Calculated properties

Formula & Theory & Volume of the conventional unit cell [Å³] & Number of atoms in the cell & Volume per atom [Å³] \\
\hline
claudetite (As2O3) & r²SCAN+rVV10 & 306.2 & 20 & 15.31 \\